First-principles data

Sc6SbSe4 (Cmcm, no. 63) was studied in r2SCAN, where its computed band-gap energy equals 0.00 eV.

Within HSE06, Na2Hg2OsO6 (C2/m) is found to have a computed band-gap energy of 2.14 eV.

Within r2SCAN, Y7Al (Fm-3m, no. 225) is found to have a computed band-gap energy of 0.00 eV.

Rb2PdOSe (Imm2) (+3.6% shear strain between [010] and [001]) was studied in r2SCAN, where its computed band-gap energy equals 1.19 eV.

Within HSE06, Pb2CuO2BrCl (Cm) is found to have a computed band-gap energy of 2.12 eV.

Sr3Pd2Al9 (Immm, no. 71) was studied in r2SCAN, where its computed band-gap energy equals 0.00 eV.

Within LDA, In2Ga2N3Sb (R3m, no. 160) is found to have a computed band-gap energy of 0.00 eV.

The (100) surface of CaTl2I4 (C2/m) (13.0 Å film) was studied in HSE06 (remark: doubtful: the cells may differ in a second way, such as a distortion that only some of them made, so their differences needn't come from the stated change), where its computed band-gap energy equals 3.54 eV.

Within HSE06, LiBF4·H2O (Pnna, no. 52) is found to have a computed band-gap energy of 9.42 eV.

C16H13Cl2P (P-1, no. 2) was studied in r2SCAN+rVV10, where its computed band-gap energy equals 2.18 eV.

Within revPBE0, Mg3CdO4 (P-6m2, no. 187) (on the lattice of Mg3ZnO4) is found to have a computed band-gap energy of 4.06 eV.

Pd3Tl2Sb (Cmcm, no. 63) was studied in r2SCAN, where its computed band-gap energy equals 0.00 eV.

Within LDA, Li2BaNb2O7 (I4/mmm, no. 139) is found to have a computed band-gap energy of 1.50 eV.

Within DD-RSH-CAM, CsCdBiBr6 (P312) is found to have a computed band-gap energy of 5.61 eV.

MoN2F4 (P-1, no. 2) (at 4 GPa) was studied in HSE06, where its computed band-gap energy equals 1.99 eV.

Within HSEsol+SOC, RuPtCu2Al2 (Fmm2) is found to have a computed band-gap energy of 0.00 eV.

C18H24N2O4 (P-1, no. 2) (at 1 GPa) was studied in PBEsol+D3(BJ), where its computed band-gap energy equals 1.07 eV.

Within HSE06, LaTe2O5Br (I4/mmm, no. 139) is found to have a computed band-gap energy of 3.47 eV.

CuHfNS (R-3m, no. 166) was studied in r2SCAN, where its computed band-gap energy equals 1.12 eV.

Within r2SCAN, LuAsO4 (I41/a) (on the lattice of LuVO4) is found to have a computed band-gap energy of 4.39 eV.

Within HSE06, Ba2GeSb2 (C2/m, no. 12) is found to have a computed band-gap energy of 0.19 eV.

Within r2SCAN+rVV10, Na2TbTmSe4 (P2/m) (remark: 4f levels left out) is found to have a computed band-gap energy of 2.18 eV.

RbNaPdF6 (P312) was studied in HSE06, where its computed band-gap energy equals 4.71 eV.

CaAl3 (Fm-3m, no. 225) was studied in r2SCAN, where its computed band-gap energy equals 0.00 eV.

SrCO3 (P21/m, no. 11) was studied in HSE06, where its computed band-gap energy equals 6.52 eV.

PbZnSSe (P63mc) was studied in M05-2X, where its computed band-gap energy equals 3.67 eV.

Within HSE06, LaCu2P2 (I4/mmm) is found to have a computed band-gap energy of 0.00 eV.

Ga2TaSe5 (P1, no. 1) was studied in r2SCAN+rVV10, where its computed band-gap energy equals 0.00 eV.

Ge6SiC (P3m1) (+1.5% biaxial strain in the (0001) plane, other dimensions held) was studied in HSE06, where its computed band-gap energy equals 0.00 eV.

Ga4BAs4Sb (R3m, no. 160) was studied in HISS, where its computed band-gap energy equals 0.00 eV.

Ca3Ga2Al4 (C2/m) was studied in r2SCAN, where its computed band-gap energy equals 0.00 eV.

Within HSE06, Li3UPu2S6 (C2/m) is found to have a computed band-gap energy of 0.46 eV.